GGA-PBE gives cubic MoAg3 in Fm-3m (remark: not the ground state) a volume of the unit cell of 276.2 Å³ and a number of atoms in the cell of 16.
MACE-MPA-0 (machine-learned potential) predicts that orthorhombic IrSbTe in Pmn21 has a volume of the unit cell of 140.8 Å³ and a number of formula units Z of 2.
r2SCAN+rVV10 predicts that orthorhombic Ca4NH5 in Immm has a volume of the unit cell of 297.6 Å³ and a number of formula units Z of 2.
GGA-PBEsol gives monoclinic Sc2SrTe4 in P2/m a volume of the unit cell of 226.5 Å³ and a number of atoms in the cell of 7.
vdW-DF-cx gives Mn15Si26 in I-42d a volume of the unit cell of 1929 Å³, a number of atoms in the cell of 164 and a volume per atom of 11.76 Å³.
GGA-PBEsol predicts that monoclinic RhCa3C4 in C2/m has a volume of the unit cell (16 atoms) of 250.0 Å³.
PET-OMat-S (machine-learned potential) gives tetragonal TaK3O8 in I-42m a volume of the unit cell (Z = 2) of 383.2 Å³.
r²SCAN gives orthorhombic Rh3SrGe2 in Imma a volume of the unit cell of 420.5 Å³, a number of atoms in the cell of 24 and a volume per atom of 17.52 Å³.
r²SCAN predicts that triclinic KLiSeO3·2H2O in P1 has a volume of the unit cell of 145.3 Å³ and a number of atoms in the cell of 12.
MACE-MPA-0 (machine-learned potential) predicts that Pb2Ge5SeTe6 in R3m has a volume of the unit cell (hexagonal axes) of 1252 Å³, a number of atoms in the cell of 42 and a volume per atom of 29.81 Å³.
r²SCAN gives pyrite-type palladium diantimonide a volume of the unit cell of 277.3 Å³ and a number of formula units Z of 4.
r²SCAN gives trigonal Zn2Cd2SeTe3 in P3m1 a volume of the unit cell (8 atoms) of 242.5 Å³.
r²SCAN gives orthorhombic Sn2IrLa5 in Pbam a volume of the unit cell of 517.1 Å³, a number of atoms in the cell of 16 and a volume per atom of 32.32 Å³.
PBEsol+SOC gives NaSnH in P21/m a volume of the unit cell (Z = 2) of 125.5 Å³.
r2SCAN+U gives hexagonal Fe4SrO7 in P63/m a volume of the unit cell (24 atoms) of 309.8 Å³.
GGA-PBEsol predicts that MgHg2SSe2 in Cm has a volume of the unit cell of 321.5 Å³ and a number of formula units Z of 2.